r2SCAN + SOC predicts that valence-band holes in Ba$_2$Ca$_2$P$_2$O (I4/mmm) (remark: The undoped crystal's own electrons and holes change the coefficient by 10 μV/K or more up to 10¹⁸ per cm³ at 900 K, and the second set's often at heavier doping and lower temperature too. Those values hang on the gap, and on giving electrons and holes the same relaxation time. r2SCAN usually makes a gap too narrow. HSE06 gives these bands a gap of 1.09 eV) has a peak τ-scaled power factor σS²/τ at 300 K under the constraint abs(S) ≥ 100 μV K⁻¹ of 6.2 ×10¹⁰ W/(m K² s).
r2SCAN + SOC predicts that electrons in Ba2DySbO6 (Fm-3m) has a peak τ-scaled power factor σS²/τ at 300 K under the constraint abs(S) ≥ 100 μV K⁻¹ of 2.6 ×10¹⁰ W/(m K² s) and a peak τ-scaled power factor σS²/τ at 600 K under the constraint abs(S) ≥ 100 μV K⁻¹ of 22 ×10¹⁰ W/(m K² s).
HSE06 + SOC predicts that electrons in MgZn2O3 (P-3m1) has a maximum power factor divided by relaxation time at 300 K of 2.2 ×10¹⁰ W/(m K² s), a maximum power factor divided by relaxation time at 600 K of 6.1 ×10¹⁰ W/(m K² s) and a maximum power factor divided by relaxation time at 900 K of 11 ×10¹⁰ W/(m K² s).
HSE06 + SOC gives holes in Al2Ge2O7 (P21/c) a maximum power factor divided by relaxation time at 300 K of 31 ×10¹⁰ W/(m K² s), a maximum power factor divided by relaxation time at 600 K of 44 ×10¹⁰ W/(m K² s) and a maximum power factor divided by relaxation time at 900 K of 47 ×10¹⁰ W/(m K² s).